According to DFT-r2SCAN, CaCu5-type YCo5 has a net moment of 1.32 μB per atom. Experiment gives it a saturation moment per atom of 1.38 μB (average per Co atom).
At the DFT-r2SCAN level, BaCrN2 (space group Cmce) shows a bulk modulus of 90 GPa.
At the DFT-PBEsol level, RuAg3 (space group P-6m2) shows a volume of 15.7 Å³ per atom.
According to r2SCAN+rVV10, LaMg3As3 (space group P63/mmc) has a shear modulus of 34.8 GPa, a Young's modulus of 87.2 GPa, a Poisson ratio of 0.25, a density of 4.10 g/cm³, a hydrostatic bulk modulus of 58.6 GPa and a universal anisotropy index of 0.07.
At the DFT-r2SCAN level, RhCuB (space group Fdd2) shows a shear modulus of 68 GPa and a Young's modulus of 183 GPa.
At the DFT-PBEsol level, CaMgIn (space group P4/nmm) shows a lowest optical phonon at the zone centre (negative if imaginary) of 70.88 cm⁻¹.
According to MPB, on r2SCAN with the gap of HSE06, SrMg2N2 (space group P-3m1) has a least pitch of two waveguides at 1310 nm of 1635 nm.
At the DFT-r2SCAN level, Mg2HfRh3 (space group P-3m1) shows an elastic constant (C11) of 253 GPa, an elastic constant (C12) of 105 GPa, an elastic constant (C13) of 99.1 GPa, an elastic constant (C33) of 262 GPa, an elastic constant (C44) of 71.9 GPa and an elastic constant (C14) of 4.1 GPa.
According to DFT-r2SCAN, Ag5Zn (space group R-3c) has a mean Bader charge (Ag) of -0.06 e and a mean Bader charge (Zn) of 0.32 e.
At the r2SCAN+rVV10 level, As4Se2S3 (space group C2/c) shows a layer thickness between outermost nuclei of 3.28 Å, a layer spacing in the crystal of 5.58 Å and a shortest contact between layers of 3.30 Å.
At the DFT-r2SCAN level, LiInSi2N4 (space group Pc) shows a shear modulus of 104 GPa and a Young's modulus of 259 GPa.
According to DFT-r2SCAN, BaPdSn4 (space group Cmcm) has an absorption of a small sphere in water (400 to 700 nm) of 16 μm²/μm³ and an absorption of a small sphere in water (700 to 1350 nm) of 3.6 μm²/μm³.
At the DFT-r2SCAN level, PdAu2Bi (space group F-43m) shows a nearest neighbours (Au–Au) of 2.93 Å, a nearest neighbours (Pd–Au) of 2.93 Å and a nearest neighbours (Pd–Bi) of 2.93 Å.
According to DFT-r2SCAN, Gd3HfO (space group P-4m2) has a transverse speed of sound in a polycrystal of 2.115 km/s and an elastic Debye temperature of 244.5 K.
At the DFT-r2SCAN level, Na3Os5Pb2 (space group P-3m1) shows a volume of 21.6 Å³ per atom.
According to DFT-PBEsol, LaFeGa5 (space group P4/mmm) (remark: not the ground state; doubtful) has an energy of formation of -0.39 eV per atom.
At the DFT-r2SCAN level, CsCaYF6 (space group Imma) shows an energy of formation of -3.99 eV per atom.
At the r2SCAN+rVV10 level, C16H15AgN4O3S (space group P-1) shows a bulk modulus of 12 GPa.
At the derived from the RPA on formation and cohesion (on r2SCAN's orbitals) level, PbSiF6 (space group R-3) shows a formation energy per F atom by the RPA of -4.07 eV.
According to r2SCAN+rVV10, Lu6IrBr10 (space group P-1) has a magnetisation of 0.023 T.
According to DFT-r2SCAN, Pd4Ag3Zn (space group I4/mmm) has a mean Bader basin volume (Pd) of 16.6 Å³, a mean Bader basin volume (Ag) of 15.5 Å³ and a mean Bader basin volume (Zn) of 11.8 Å³.
According to DFT-r2SCAN, NiAl5 (space group I4/mcm) has a bulk modulus of 104 GPa.
According to DFT-PBEsol, a neutral H vacancy (V_H) in K2LiAlH6 (space group Fm-3m) (40-atom cell, chemical potentials of the pure elements) has a defect formation energy of 1.42 eV.
At the BEEF-vdW level, SrCdAl4 (space group Cmmm) shows a volume of 22.8 Å³ per atom.
At the PET-OMAD-S+D3(BJ) (machine-learned potential) level, SrCuBiSe3 (space group P2_1/m) shows an energy of formation of -0.86 eV per atom.
According to DFT-r2SCAN, Hf2Mo (space group I4/mmm) has a magnetisation of 0.11 T and a spin polarisation at Fermi level of 13 %.
According to revPBE, SrBi2O6 (space group P-31m) has an energy of formation of -1.23 eV per atom.
At the r2SCAN+rVV10 level, Tl3Pu2VSe6 (space group C2/m) shows a nearest neighbours (V–Se) of 2.68 Å, a nearest neighbours (Pu–Se) of 2.86 Å and a nearest neighbours (Tl–Se) of 3.24 Å.
According to HSE06+SOC, p-type transport in Zr2RuPdSb2 (space group I-42d) has a highest power factor over relaxation time (with a coefficient of at least 100 microvolt per K, 300 K) of 12 ×10¹⁰ W/(m K² s).
At the DFT (LDA) level, H2InI5 (space group P1) shows a theoretical band gap of 2.06 eV.
At the PET-MAD-S 1.6 (machine-learned potential) level, HfTi3P5 (space group Cm) shows a transverse speed of sound in a polycrystal of 3.986 km/s and an elastic Debye temperature of 506.1 K.
At the DFT-r2SCAN level, HfVAu4 (space group P4/mmm) shows a resistivity times mean free path along worst axis of 58.2 ×10⁻¹⁶ Ω m².